Al₄SbP₃ [P4̄3m]; PBEsol; volume of the unit cell: 179.6 Å³; number of formula units Z: 1; volume per atom: 22.45 Å³
Al₄PS₂Br₅ [Cmc2₁]; r²SCAN+rVV10; unit cell volume (Z = 4): 1303 Å³
CdS [R3m]; LDA; unit cell volume (hexagonal axes, 18 atoms): 439.6 Å³
Fr₃NaBrCl₃ [Amm2]; r2SCAN; volume of the conventional unit cell: 656.0 Å³; number of formula units Z: 2; volume per atom: 41.00 Å³